Computed values

With PET-OMat-S (machine-learned potential), we obtain for ZrTa4C5 (space group C2/m) a volume of the unit cell (Z = 2) of 230.7 Å³. With PET-MAD-S 1.6+D3(BJ) (machine-learned potential), we obtain for HgS (space group C2) a unit cell volume of 287.2 Å³, a number of atoms in the cell of 12 and a volume per atom of 23.93 Å³. Calculations on trigonal ZnAuTbAs2 (space group P3m1) with r²SCAN yield a volume of the unit cell of 104.9 Å³ and a number of formula units Z of 1. With GGA-PBE, we obtain for trigonal Zn2SrSb2 (space group P-3m1) a unit cell volume (5 atoms) of 139.2 Å³. Calculations on hexagonal AlWTiC (space group P-6m2) with GGA-PBEsol yield a volume of the conventional unit cell of 105.5 Å³ and a number of formula units Z of 2. Calculations on Ti6Mn5Si (space group Pmmn) with r²SCAN yield a volume of the unit cell of 329.5 Å³, a number of atoms in the cell of 24 and a volume per atom of 13.73 Å³. Calculations on monoclinic GaAl5In2Te4S4 (space group Cm) with rVV10 yield a conventional cell volume (32 atoms) of 892.4 Å³ and a volume per atom of 27.89 Å³. Calculations on trigonal Zr2Al8N9 (space group P3m1) with r²SCAN yield a unit cell volume of 217.2 Å³ and a number of formula units Z of 1. With r²SCAN, we obtain for rhombohedral W5Ta3 (space group R32) a volume of the conventional unit cell (hexagonal axes, Z = 3) of 406.2 Å³ and a volume per atom of 16.92 Å³. Calculations on LiIr (space group P-6m2) with CHGNet 0.3.0 (machine-learned potential) yield a conventional cell volume of 27.24 Å³ and a number of formula units Z of 1. With r²SCAN+rVV10, we obtain for SnB2S4 (space group Cccm) a unit cell volume of 514.4 Å³ and a number of formula units Z of 4. Calculations on rhombohedral Sc3C2 (space group R-3m) with HISS yield a unit cell volume (hexagonal axes, 15 atoms) of 254.2 Å³ and a volume per atom of 16.94 Å³.